MgMoN2 (P6_3/mmc), (10-11) surface plane, Mg-terminated, with Mo beneath and, on the other side, Mo-terminated, with N beneath
functional: r2SCAN
γ_avg: 2.97 J/m2
mean tensile surface stress averaged over in-plane directions: 2.4 N/m

Mn3CoB4 (Pm), (001) surface plane, Co-terminated, with B beneath and, on the other side, Mn-terminated, with B beneath
functional: r2SCAN
γ_avg: 2.75 J/m2
mean tensile surface stress averaged over in-plane directions: 0.4 N/m

antiperovskite La3InO (Pm-3m), (111) surface, ending in O over La3In and, on the other side, ending in La3In over O
functional: r2SCAN+rVV10
γ_avg: 1.20 J/m2
mean tensile surface stress averaged over in-plane directions: 0.4 N/m

CsCl-type RhGa, (111) surface plane, Ga-terminated, with Rh beneath and, on the other side, Rh-terminated, with Ga beneath
functional: r2SCAN
γ_avg: 1.69 J/m2
mean tensile surface stress averaged over in-plane directions: 3.0 N/m